Simulation summary

## CPONCl$_{2}$ (P2$_{1}$/c)
HSE06 hybrid DFT results
calculated least direct gap: 4.87 eV
calculated band gap with spin-orbit coupling: 4.85 eV

## CrTiVTe4 (Cm)
HSE06 hybrid DFT results
calculated least direct gap: 0.38 eV

## Eu$_{3}$Rh$_{2}$H$_{12}$ (P$\bar{3}$m1)
r2SCAN meta-GGA results
calculated least direct gap: 0.08 eV

## BaTm2CuO5 (Pnma)
HSE06+D3 results
remark: 4f levels left out
calculated least direct gap: 3.81 eV

## Sr$_{3}$MgRu$_{2}$O$_{9}$ (P2$_{1}$/c)
HSE06 hybrid DFT results
calculated least direct gap: 2.57 eV

## BaZr(PO$_{4}$)$_{2}$ (P$\bar{3}$)
HSE06 hybrid DFT results
calculated least direct gap: 6.28 eV
calculated band gap with spin-orbit coupling: 6.22 eV

## cinnabar (HgS)
HSE06 hybrid DFT results
calculated least direct gap: 2.26 eV
calculated band gap with spin-orbit coupling: 2.20 eV
calculated least direct gap with spin-orbit coupling: 2.27 eV
experiment: band gap 2.0 eV (α (cinnabar, hexagonal)), band gap 2.0 eV (red form)

## C$_{17}$H$_{16}$N$_{4}$S (P$\bar{1}$)
r2SCAN+rVV10 results
calculated least direct gap: 1.95 eV